RbGdP₄O₁₂ (space group P2₁/c) by r²SCAN → mean spins with what they induce (Gd) 7 μB
SFMO (space group C2/m) by r²SCAN → mean spins with what they induce (Fe) 3.99 μB
BiFe(AsO₄)₂ (space group I4̄m2) by r2SCAN+U → mean spins with what they induce (Fe) 5 μB
TaCrGa (space group Imma) by r²SCAN (remark: The state that began with all its spins parallel has moments of quite other sizes, and lies 153 meV per spin above this order in r2SCAN, which is far less than in the model. So its spins don't follow the model, and none of these values can be relied on) → mean spins with what they induce (Cr) 2.08 μB